Calculations on a neutral palladium vacancy defect (5-fold site) in Y₂Pd₃CuGa₄ (#115) (periodic cell with 30 atoms) with DFT-HSE06 yield an electronic density of states near the Fermi level (within about 0.4 eV) of 0.462 states/eV per atom.